Within r2SCAN+rVV10, K3P11 (Pbcn) is found to have a P–P nearest-neighbor distance of 2.16 Å and a nearest-neighbour bond length d(K–P) of 3.26 Å. Within r²SCAN, BaEu2V2O8 (R-3m) is found to have a nearest-neighbour bond length d(V–O) of 1.72 Å, a nearest-neighbour bond length d(Eu–O) of 2.46 Å and a nearest-neighbour bond length d(Ba–O) of 2.70 Å. Within r²SCAN, TbNi5Ge3 (Pnma) is found to have a nearest-neighbour bond length d(Ni–Ge) of 2.30 Å and a nearest-neighbour bond length d(Tb–Ge) of 2.96 Å. Within r²SCAN, CuIrS2 (C2/m) is found to have a nearest-neighbour bond length d(Cu–S) of 2.18 Å and a nearest-neighbour bond length d(Ir–S) of 2.35 Å. C17H11N2O4Re (P-1) was studied in r2SCAN+rVV10, where its nearest-neighbour bond length d(H–C) equals 1.08 Å, its nearest-neighbour bond length d(C–O) equals 1.16 Å, its nearest-neighbour bond length d(N–C) equals 1.33 Å, its C–C nearest-neighbor distance equals 1.37 Å and its nearest-neighbour bond length d(Re–C) equals 1.90 Å. Ca2CrNi3P4 (P-4m2) was studied in r²SCAN, where its nearest-neighbour bond length d(Ni–P) equals 2.25 Å, its nearest-neighbour bond length d(Cr–P) equals 2.39 Å and its nearest-neighbour bond length d(Ca–P) equals 3.00 Å. Within r²SCAN, CrMn2CoN (P4/mmm) is found to have a nearest-neighbour bond length d(Cr–N) of 1.94 Å, a nearest-neighbour bond length d(Mn–N) of 1.98 Å and a nearest-neighbour bond length d(Mn–Co) of 2.77 Å. Within r²SCAN, Mg2Au3In (P4/mmm) is found to have a nearest-neighbour bond length d(Mg–Au) of 2.81 Å and a nearest-neighbour bond length d(Au–In) of 3.00 Å. Within r²SCAN, Mn2ZrAl (Fm-3m) is found to have a nearest-neighbour bond length d(Mn–Al) of 2.76 Å and a nearest-neighbour bond length d(Mn–Zr) of 2.76 Å. TiMoCu (P4/nmm) was studied in r²SCAN, where its Cu–Cu nearest-neighbor distance equals 2.55 Å, its nearest-neighbour bond length d(Ti–Cu) equals 2.63 Å and its Mo–Mo nearest-neighbor distance equals 2.69 Å. Cs2OsCl4F2 (I4/mmm) was studied in r2SCAN+rVV10, where its nearest-neighbour bond length d(Os–F) equals 1.91 Å, its nearest-neighbour bond length d(Os–Cl) equals 2.35 Å and its nearest-neighbour bond length d(Cs–Cl) equals 3.52 Å. Within r²SCAN, MgAl2Ge2 (P-3m1) is found to have a nearest-neighbour bond length d(Al–Ge) of 2.51 Å and a nearest-neighbour bond length d(Mg–Ge) of 2.88 Å. Within r²SCAN, Ta3S2 (Aem2) is found to have a nearest-neighbour bond length d(Ta–S) of 2.44 Å and a Ta–Ta nearest-neighbor distance of 2.82 Å. Ni3Pt5 (Cmmm) was studied in r²SCAN, where its nearest-neighbour bond length d(Ni–Pt) equals 2.59 Å and its Pt–Pt nearest-neighbor distance equals 2.68 Å. Within r²SCAN, GdPu2H8 (Immm) is found to have a nearest-neighbour bond length d(Gd–H) of 2.22 Å, a nearest-neighbour bond length d(Pu–H) of 2.28 Å and a H–H nearest-neighbor distance of 2.31 Å. NbW5Mo2 (I4/mmm) was studied in r²SCAN, where its nearest-neighbour bond length d(Nb–W) equals 2.75 Å, its nearest-neighbour bond length d(W–Mo) equals 2.75 Å and its W–W nearest-neighbor distance equals 2.75 Å. Within r²SCAN, V6IrSn (Pm-3) is found to have a V–V nearest-neighbor distance of 2.31 Å, a nearest-neighbour bond length d(V–Ir) of 2.68 Å and a nearest-neighbour bond length d(V–Sn) of 2.73 Å. potassium magnesium orthovanadate (R-3) was studied in r²SCAN, where its nearest-neighbour bond length d(V–O) equals 1.68 Å, its nearest-neighbour bond length d(Mg–O) equals 2.07 Å and its nearest-neighbour bond length d(K–O) equals 2.68 Å. Within r2SCAN+rVV10, LiBaTe2 (P4/nmm) is found to have a nearest-neighbour bond length d(Li–Te) of 2.82 Å, a Te–Te nearest-neighbor distance of 3.32 Å and a nearest-neighbour bond length d(Ba–Te) of 3.47 Å. Zr5TaGe4 (P4/m) was studied in r²SCAN, where its Ge–Ge nearest-neighbor distance equals 2.59 Å, its nearest-neighbour bond length d(Zr–Ge) equals 2.74 Å and its nearest-neighbour bond length d(Ta–Ge) equals 2.77 Å. KLi2CrH6 (Pnnm) was studied in r²SCAN, where its nearest-neighbour bond length d(Cr–H) equals 1.69 Å, its nearest-neighbour bond length d(Li–H) equals 1.83 Å and its nearest-neighbour bond length d(K–H) equals 2.82 Å. SrAgZn2 (Pmn21) was studied in r²SCAN, where its Zn–Zn nearest-neighbor distance equals 2.66 Å, its nearest-neighbour bond length d(Ag–Zn) equals 2.67 Å and its nearest-neighbour bond length d(Sr–Zn) equals 3.35 Å. Within r2SCAN+U+rVV10, MgCo2Cl6 (C2/m) is found to have a nearest-neighbour bond length d(Co–Cl) of 2.25 Å and a nearest-neighbour bond length d(Mg–Cl) of 2.43 Å. Within r²SCAN, Sn3(PO4)F3 (R3) is found to have a nearest-neighbour bond length d(P–O) of 1.54 Å and a nearest-neighbour bond length d(Sn–F) of 2.08 Å. Within r2SCAN+rVV10, BaCuScTe3 (Cmcm) is found to have a nearest-neighbour bond length d(Cu–Te) of 2.61 Å, a nearest-neighbour bond length d(Sc–Te) of 2.92 Å and a nearest-neighbour bond length d(Ba–Te) of 3.46 Å. Within r²SCAN, Ti3WC4 (I4/mmm) is found to have a nearest-neighbour bond length d(Ti–C) of 2.15 Å and a nearest-neighbour bond length d(W–C) of 2.16 Å. CsCdAsO4 (P21/m) was studied in r²SCAN, where its nearest-neighbour bond length d(As–O) equals 1.68 Å, its nearest-neighbour bond length d(Cd–O) equals 2.29 Å and its nearest-neighbour bond length d(Cs–O) equals 2.89 Å. Y3Pd2 (R-3) was studied in r²SCAN, where its nearest-neighbour bond length d(Y–Pd) equals 2.88 Å. Within r2SCAN+U+rVV10, NaTlNiCl6 (P-31c) is found to have a nearest-neighbour bond length d(Ni–Cl) of 2.41 Å, a nearest-neighbour bond length d(Tl–Cl) of 2.60 Å and a nearest-neighbour bond length d(Na–Cl) of 2.79 Å. Within r²SCAN, Sc2Mg2PdPt2Zn (P-4m2) is found to have a nearest-neighbour bond length d(Sc–Pd) of 2.78 Å, a nearest-neighbour bond length d(Sc–Pt) of 2.78 Å, a nearest-neighbour bond length d(Mg–Pd) of 2.79 Å, a nearest-neighbour bond length d(Mg–Pt) of 2.79 Å and a nearest-neighbour bond length d(Mg–Zn) of 2.80 Å. Within r²SCAN, CuGa3Cr8Se16 (P-4m2) is found to have a nearest-neighbour bond length d(Cu–Se) of 2.43 Å, a nearest-neighbour bond length d(Ga–Se) of 2.45 Å and a nearest-neighbour bond length d(Cr–Se) of 2.52 Å. Within r²SCAN, copper(II) niobate (P-1) is found to have a nearest-neighbour bond length d(Nb–O) of 1.79 Å and a nearest-neighbour bond length d(Cu–O) of 1.95 Å.